| crystal | space group | case | functional | result |
|---|---|---|---|---|
| orthorhombic silver indium disulfide | - | sulfur self-interstitial, Δμ at the growth limit of lowest defect ΔH_f | r2SCAN with HSE06 band edges | formation energy with Fermi level in mid gap 1.29 eV |
| Ca2H3Br | P-3m1, No. 164 | - | r2SCAN | energy above hull 14 meV/atom; cohesive energy 3.17 eV/atom; density 3.01 g/cm³ |
| indium orthovanadate (InVO4) | Pnc2, No. 30 | - | r2SCAN | mean on site force constant (In) 248 N/m; mean on site force constant (V) 581 N/m; mean on site force constant (O) 228 N/m |
| PtTi3S8 | R-3m, No. 166 | - | r2SCAN+SOC | valence spin splitting 0.00 meV; valence spin splitting coefficient α 0.00 eV Å; conduction spin splitting 0.00 meV; conduction spin splitting coefficient α 0.00 eV Å |
| orthorhombic perovskite sodium trifluorozincate | - | electron transport | r2SCAN+SOC | Seebeck coefficient at 900 K (doping 1e+18 per cm³) -547 μV/K; Seebeck coefficient at 900 K (doping 1e+19 per cm³) -350 μV/K; Seebeck coefficient at 900 K (doping 1e+20 per cm³) -166 μV/K |
| Ti2AlC | R-3m, No. 166 | - | r2SCAN | mean Bader basin volume (Ti) 10.0 Å³; mean Bader basin volume (Al) 22.8 Å³; mean Bader basin volume (C) 12.9 Å³ |
| V3Cr2Ga | P4/mmm, No. 123 | (001) slab, terminated by V over Cr | r2SCAN | work function 3.58 eV |
| celestine (strontium sulphate) | - | (210) slab, terminated by O over O and SrSO2, from the bulk band edges | r2SCAN | surface electron affinity 1.14 eV |